Simulation summary

tetragonal CuIr4La2Sb3 (P-4m2) by r²SCAN => energy above the hull (EAH) 19 meV atom⁻¹, cohesive energy (E_coh) 5.47 eV/atom, electronic DOS g(EF) 0.31 per eV per atom, bare Sommerfeld coefficient 7.3 mJ/(mol K²), volumetric mass density 11.81 g/cm3, SOC-corrected formation energy -0.661 eV/atom